formula; symmetry; theory; density [g/cm³]; cohesive energy [eV/atom]; states at Fermi level [per eV per atom]
LuW2B6; P6/mmm; r2SCAN; 12.13; 6.77; 0.42